DFT results

| Formula | Symmetry | Functional | Result |
|---|---|---|---|
| chromium(IV) oxide | P3̄1m, no. 162 | r2SCAN+U | conventional cell volume (9 atoms) 84.15 Å³ |
| B1 F1 Mg2 O3 | Pnma, no. 62 | GGA-PBEsol | cell volume V 273.3 Å³; number of formula units Z 4 |
| S4 Sr2 Th1 | Cmmm, no. 65 | SevenNet-l3i5 (machine-learned potential) | unit-cell volume 441.3 Å³; number of formula units Z 2 |
| In2Ga2Al3N7 | Cm | PET-OMAD-S (machine-learned potential) | cell volume 336.5 Å³; number of atoms in the cell 28 |
| Ba1 Cu1 Ir1 Rh1 | R3m, no. 160 | r²SCAN | cell volume (hexagonal axes, Z = 3) 272.2 Å³ |
| Br2 Cs1 Li1 | P4/nmm, no. 129 | GGA-PBE | volume of the conventional unit cell (8 atoms) 277.3 Å³ |
| Ag5 Mg1 Sr1 | I4̄m2, no. 119 | HSE06 | cell volume V (Z = 2) 298.6 Å³ |
| CsCdP | P63/mmc | GAM | conventional cell volume (Z = 2) 209.2 Å³ |